Formula  Symmetry  System  expt.  Method  Remark  Result
Cd<sub>32</sub>SnSe<sub>23</sub>S<sub>8</sub>  Cm, no. 8  -  -  HSEsol  -  computed band gap with spin-orbit coupling 0.76 eV; density 5.51 g/cm³; energy above competing phases 39 meV/atom
ScZrV<sub>2</sub>Sb<sub>2</sub>  I4mm, no. 107  -  -  r2SCAN meta-GGA  -  computed band gap with spin-orbit coupling 0.00 eV
CuPdPtSe<sub>4</sub>  Imma, no. 74  -  -  HSE06 hybrid DFT  -  computed band gap with spin-orbit coupling 0.00 eV
K3AgTe4  Immm  -  -  HSE06 hybrid DFT  -  computed band gap with spin-orbit coupling 0.00 eV
(Sc<sub>0.979</sub>Al<sub>0.021</sub>)<sub>2</sub>O<sub>3</sub>  Ia-3, no. 206  random mixed crystal  -  HSE06 hybrid DFT  -  computed band gap with spin-orbit coupling 5.69 eV; computed gap bowing 1.54 eV
CuGa(Te<sub>0.25</sub>Se<sub>0.75</sub>)<sub>2</sub>  I-42d, no. 122  random mixed crystal  -  HSE06 hybrid DFT  -  computed band gap with spin-orbit coupling 1.18 eV; computed gap bowing 0.89 eV
LaY2Sb3  P-3m1  -  -  HSE06 hybrid DFT  -  computed band gap with spin-orbit coupling 0.00 eV
ZnGe<sub>0.25</sub>Si<sub>0.75</sub>As<sub>2</sub>  I-42d, no. 122  random mixed crystal  -  HSE06 hybrid DFT  -  computed band gap with spin-orbit coupling 1.70 eV
La<sub>3</sub>HfSb<sub>5</sub>  P6<sub>3</sub>/mcm, no. 193  -  -  r²SCAN+rVV10  -  computed band gap with spin-orbit coupling 0.00 eV
WSe2  C2/m  -  WSe2 (P63/mmc): band gap 1.21 eV (indirect, bulk)  HSE06 hybrid DFT  -  computed band gap with spin-orbit coupling 0.12 eV
Zr<sub>4</sub>CSb<sub>2</sub>N  P-3m1, no. 164  -  -  r2SCAN meta-GGA  -  computed band gap with spin-orbit coupling 0.00 eV
Mo0.375W0.625O3  P21/c  random alloy  -  HSE06 hybrid DFT  -  computed band gap with spin-orbit coupling 2.77 eV; computed gap bowing 0.26 eV
Ti<sub>2</sub>V<sub>2</sub>Ir  I4/mmm, no. 139  -  -  r2SCAN meta-GGA  -  computed band gap with spin-orbit coupling 0.00 eV
YSnTe  P4/nmm, no. 129  -  -  HSE06 hybrid DFT  -  computed band gap with spin-orbit coupling 0.00 eV
VPd<sub>2</sub>Au<sub>5</sub>  Pbam, no. 55  -  -  r2SCAN meta-GGA  -  computed band gap with spin-orbit coupling 0.00 eV
Sc<sub>2</sub>SbSe  P-6m2, no. 187  -  -  r2SCAN meta-GGA  -  computed band gap with spin-orbit coupling 0.00 eV
Rb<sub>3</sub>ThNp<sub>2</sub>S<sub>6</sub>  C2/m, no. 12  -  -  r²SCAN+rVV10  -  computed band gap with spin-orbit coupling 0.00 eV
Cs2HgOH  P21/m  -  -  HSE06 hybrid DFT  -  computed band gap with spin-orbit coupling 0.00 eV
YAuPb  F-43m, no. 216  -  -  r2SCAN meta-GGA  -  computed band gap with spin-orbit coupling 0.00 eV
ordered Mg<sub>0.9375</sub>Cd<sub>0.0625</sub>O  P4/mmm, no. 123  -  -  HSE06 hybrid DFT  -  computed band gap with spin-orbit coupling 3.53 eV; density 3.96 g/cm³; energy above competing phases 36 meV/atom
Ge(Se<sub>0.9375</sub>O<sub>0.0625</sub>)<sub>2</sub>  I-42d, no. 122  random mixed crystal  -  HSE06 hybrid DFT  The cell didn't keep the structure that is given, since its atoms moved up to 0.9 Å from their sites, so its values are those of a distorted form  computed band gap with spin-orbit coupling 2.38 eV; computed least direct gap 2.64 eV
MgIr<sub>2</sub>Al<sub>2</sub>  P4/mbm, no. 127  -  -  r2SCAN meta-GGA  -  computed band gap with spin-orbit coupling 0.00 eV
Tl<sub>2</sub>CrBr<sub>4</sub>  I4/mmm, no. 139  -  -  r²SCAN+U+rVV10  -  computed band gap with spin-orbit coupling 0.00 eV
Pd3PtAl3Si  R3  -  -  r2SCAN meta-GGA  -  computed band gap with spin-orbit coupling 0.00 eV
Ba<sub>2</sub>Ir<sub>3</sub>PdSb<sub>4</sub>  P-4m2, no. 115  -  -  r2SCAN meta-GGA  -  computed band gap with spin-orbit coupling 0.00 eV
K3Ce2PaS6  C2/m  -  -  r²SCAN+rVV10  -  computed band gap with spin-orbit coupling 0.00 eV
SrSi<sub>0.875</sub>Ge<sub>0.125</sub>O<sub>3</sub>  C2/c, no. 15  random mixed crystal  -  HSE06 hybrid DFT  -  computed band gap with spin-orbit coupling 6.15 eV; computed least direct gap 6.28 eV; computed gap bowing 1.16 eV
TaTe3  P21/m  -  -  r²SCAN+rVV10  -  computed band gap with spin-orbit coupling 0.00 eV
Mg<sub>3</sub>Au<sub>2</sub>Zn<sub>2</sub>P<sub>4</sub>  P-3m1, no. 164  -  -  HSE06 hybrid DFT  -  computed band gap with spin-orbit coupling 0.00 eV
Y<sub>5</sub>Ni<sub>2</sub>Au  I4/mcm, no. 140  -  -  r2SCAN meta-GGA  -  computed band gap with spin-orbit coupling 0.00 eV
Y<sub>3</sub>Sb<sub>2</sub>P  P-3m1, no. 164  -  -  HSE06 hybrid DFT  -  computed band gap with spin-orbit coupling 0.00 eV
LiBaUSe<sub>3</sub>  P2<sub>1</sub>/m, no. 11  -  -  r²SCAN+rVV10  -  computed band gap with spin-orbit coupling 0.00 eV